Calculated properties

Q: What does r2SCAN meta-GGA give for sodium barium osmium oxide (Na3Ba2Os2O12) (Pmm2)?
A: The volume of the unit cell (19 atoms) is 282.3 Å³.

Q: What does r2SCAN meta-GGA give for Zn17Rb12GeS24 (C2)?
A: The unit-cell volume is 2628 Å³ and the number of formula units Z is 2.